| Crystal | Space group | Case | Functional | Mobility of electrons in the photodiode [cm²/(V s)] | Mobility of holes in the photodiode [cm²/(V s)] |
|---|---|---|---|---|---|
| rock-salt sodium bromide | Fm-3m | - | AMSET (on r2SCAN's bands) | 26.1 | 2.0 |
| Ba3Sb2S7 | C2/c | wavelength: 200, thickness: 2000, diameter: 50, bias: 3, gap: HSE06, bands: semilocal | AMSET (on r2SCAN's bands) | 4.7 | 1.6 |